Calculated properties

compound & space group & method & volume of the conventional unit cell [Å³] & number of formula units Z \\
\hline
Sr$_{4}$PbTe$_{5}$ & I4/m & GGA-PBEsol & 712.3 & 2 \\